Calculated properties

| Formula | Space group | Method | Density [g/cm³] | Energy above competing phases [meV/atom] | Cohesive energy [eV/atom] |
|---|---|---|---|---|---|
| mercury tin sulfide HgSn7S8 | Pmc2_1 | r2SCAN+rVV10 | 5.37 | 42 | 3.55 |